Computed values

- gamma-MnP₄: r2SCAN (remark: signs depend on the cell's orientation) piezoelectric modulus e31 -0.12 C/m², piezoelectric modulus e32 -0.07 C/m², piezoelectric modulus e33 0.03 C/m², piezoelectric modulus e35 -0.08 C/m²
- Bi₂Te₃ (R3m): r2SCAN+rVV10 and r2SCAN (remark: signs depend on the cell's orientation) piezoelectric modulus e15 0.24 C/m², piezoelectric modulus e22 -0.14 C/m², piezoelectric modulus e31 0.07 C/m², piezoelectric modulus e33 0.17 C/m²
- B4C (Cm): r2SCAN (remark: signs depend on the cell's orientation) piezoelectric modulus e31 -0.02 C/m², piezoelectric modulus e32 0.13 C/m², piezoelectric modulus e33 0.05 C/m², piezoelectric modulus e35 -0.10 C/m²
- Sc₃AsO₇ (C222₁): r2SCAN (remark: signs depend on the cell's orientation) piezoelectric modulus e14 -0.11 C/m², piezoelectric modulus e25 -0.09 C/m², piezoelectric modulus e36 -0.55 C/m²
- Zn₂NF (Pna2₁): r2SCAN (remark: signs depend on the cell's orientation) piezoelectric modulus e15 -0.11 C/m², piezoelectric modulus e24 -0.10 C/m², piezoelectric modulus e31 0.35 C/m², piezoelectric modulus e32 0.33 C/m², piezoelectric modulus e33 0.47 C/m²
- Sn₂Be₂As₃P (C2): r2SCAN (remark: signs depend on the cell's orientation) piezoelectric modulus e34 0.05 C/m², piezoelectric modulus e36 0.05 C/m²
- Cu₃Cs₄F₁₀ (C2): r2SCAN and HSE06 (remark: signs depend on the cell's orientation) piezoelectric modulus e14 -0.01 C/m², piezoelectric modulus e16 -0.01 C/m², piezoelectric modulus e21 -0.05 C/m², piezoelectric modulus e22 -0.06 C/m², piezoelectric modulus e23 0.05 C/m², piezoelectric modulus e25 0.03 C/m²
- Ni₂VO₇P (Cm): r2SCAN+U and HSE06 (remark: signs depend on the cell's orientation) piezoelectric modulus e31 -0.17 C/m², piezoelectric modulus e32 -0.12 C/m², piezoelectric modulus e33 0.41 C/m², piezoelectric modulus e35 0.09 C/m²
- Ag3Cu3P2S8 (P1): r2SCAN (remark: signs depend on the cell's orientation) piezoelectric modulus e31 -0.01 C/m², piezoelectric modulus e32 0.03 C/m², piezoelectric modulus e33 -0.01 C/m², piezoelectric modulus e34 -0.02 C/m², piezoelectric modulus e35 -0.17 C/m², piezoelectric modulus e36 0.01 C/m²
- Ca₇H₁₂Cl₂ (P6̄): r2SCAN (remark: signs depend on the cell's orientation) piezoelectric modulus e11 0.14 C/m², piezoelectric modulus e22 0.10 C/m²
- Rb2O2H2SeCl4 (Cmc21): r2SCAN (remark: signs depend on the cell's orientation) piezoelectric modulus e15 0.18 C/m², piezoelectric modulus e24 0.06 C/m², piezoelectric modulus e31 0.03 C/m², piezoelectric modulus e32 0.01 C/m², piezoelectric modulus e33 0.13 C/m²
- Sr4Al6O12Te (I-43m): r2SCAN (remark: signs depend on the cell's orientation) piezoelectric modulus e14 0.24 C/m²
- InLaTeO₆ (P312): r2SCAN (remark: signs depend on the cell's orientation) piezoelectric modulus e14 -0.14 C/m², piezoelectric modulus e22 0.31 C/m²
- MnHfS₃O₁₂ (R3c): r2SCAN+U and HSE06 (remark: signs depend on the cell's orientation) piezoelectric modulus e15 0.07 C/m², piezoelectric modulus e22 0.11 C/m², piezoelectric modulus e31 -0.06 C/m², piezoelectric modulus e33 -0.07 C/m²
- PtAgAsS₂ (Cmc2₁): r2SCAN (remark: signs depend on the cell's orientation) piezoelectric modulus e15 0.24 C/m², piezoelectric modulus e24 0.24 C/m², piezoelectric modulus e31 0.38 C/m², piezoelectric modulus e32 -0.03 C/m², piezoelectric modulus e33 -0.52 C/m²
- AlPd₂Zr₂Sb (I4̄2d): r2SCAN (remark: signs depend on the cell's orientation) piezoelectric modulus e14 -0.30 C/m², piezoelectric modulus e36 -0.26 C/m²
- In₃AgSe₅ (P1): r2SCAN+rVV10 and r2SCAN (remark: signs depend on the cell's orientation) piezoelectric modulus e21 0.06 C/m², piezoelectric modulus e22 0.01 C/m², piezoelectric modulus e23 0.06 C/m², piezoelectric modulus e24 0.04 C/m², piezoelectric modulus e25 -0.17 C/m², piezoelectric modulus e26 0.09 C/m²
- Sn₂Ag₃Si₃P₆ (I4̄3m): r2SCAN (remark: signs depend on the cell's orientation) piezoelectric modulus e14 0.06 C/m²
- V₆Fe₄Cu₃O₂₄ (P1): r2SCAN+U and HSE06 (remark: signs depend on the cell's orientation) piezoelectric modulus e11 -0.12 C/m², piezoelectric modulus e12 0.00 C/m², piezoelectric modulus e13 0.02 C/m², piezoelectric modulus e14 0.03 C/m², piezoelectric modulus e15 -0.02 C/m², piezoelectric modulus e16 -0.03 C/m²
- WPdSrO₆ (P312): r2SCAN (remark: signs depend on the cell's orientation) piezoelectric modulus e14 -0.18 C/m², piezoelectric modulus e22 -0.23 C/m²
- BaAg2SnTeSe3 (P1): r2SCAN+rVV10 and r2SCAN (remark: signs depend on the cell's orientation) piezoelectric modulus e31 -0.02 C/m², piezoelectric modulus e32 -0.21 C/m², piezoelectric modulus e33 -0.03 C/m², piezoelectric modulus e34 -0.16 C/m², piezoelectric modulus e35 0.07 C/m², piezoelectric modulus e36 -0.13 C/m²
- Al₄BaSe₇ (Pc): r2SCAN+rVV10 and r2SCAN (remark: signs depend on the cell's orientation) piezoelectric modulus e31 -0.02 C/m², piezoelectric modulus e32 -0.18 C/m², piezoelectric modulus e33 0.23 C/m², piezoelectric modulus e35 0.33 C/m²
- Tb3WO6(BO3) (P63): r2SCAN (remark: signs depend on the cell's orientation) piezoelectric modulus e14 -0.23 C/m², piezoelectric modulus e15 0.62 C/m², piezoelectric modulus e31 0.32 C/m², piezoelectric modulus e33 0.44 C/m²
- BaAu2SnSeS3 (P1): r2SCAN+rVV10 and r2SCAN (remark: signs depend on the cell's orientation) piezoelectric modulus e11 0.12 C/m², piezoelectric modulus e12 0.06 C/m², piezoelectric modulus e13 -0.12 C/m², piezoelectric modulus e14 0.01 C/m², piezoelectric modulus e15 0.02 C/m², piezoelectric modulus e16 -0.02 C/m²
- AlPS₄ (I222): r2SCAN+rVV10 and r2SCAN (remark: signs depend on the cell's orientation) piezoelectric modulus e14 0.00 C/m², piezoelectric modulus e25 -0.06 C/m², piezoelectric modulus e36 -0.04 C/m²
- ZnNa₂GeO₄ (Pc): r2SCAN (remark: signs depend on the cell's orientation) piezoelectric modulus e11 0.95 C/m², piezoelectric modulus e12 -0.32 C/m², piezoelectric modulus e13 -0.54 C/m², piezoelectric modulus e15 0.02 C/m², piezoelectric modulus e24 -0.03 C/m², piezoelectric modulus e26 -0.32 C/m²
- Ti₂MnNiO₆ (R3): r2SCAN+U and HSE06 (remark: signs depend on the cell's orientation) piezoelectric modulus e11 -0.26 C/m², piezoelectric modulus e14 0.02 C/m², piezoelectric modulus e15 -0.15 C/m², piezoelectric modulus e22 0.02 C/m², piezoelectric modulus e31 -0.09 C/m², piezoelectric modulus e33 0.31 C/m²
- SnSe₂ (I4̄2d): r2SCAN+rVV10 and r2SCAN (remark: signs depend on the cell's orientation) piezoelectric modulus e14 0.00 C/m², piezoelectric modulus e36 0.18 C/m²
- GaZn₃B₆PO₁₂ (R3m): r2SCAN (remark: signs depend on the cell's orientation) piezoelectric modulus e15 0.09 C/m², piezoelectric modulus e22 -0.13 C/m², piezoelectric modulus e31 0.12 C/m², piezoelectric modulus e33 -0.02 C/m²
- AlIrFeHf (F4̄3m): r2SCAN (remark: signs depend on the cell's orientation) piezoelectric modulus e14 -0.38 C/m²
- ScAgSeS (R3m): r2SCAN (remark: signs depend on the cell's orientation) piezoelectric modulus e15 0.25 C/m², piezoelectric modulus e22 -0.28 C/m², piezoelectric modulus e31 0.10 C/m², piezoelectric modulus e33 -0.33 C/m²
- ordered Mg₀.₈Cd₀.₂S (I4̄m2): r2SCAN (remark: signs depend on the cell's orientation) piezoelectric modulus e15 -0.30 C/m², piezoelectric modulus e31 -0.31 C/m²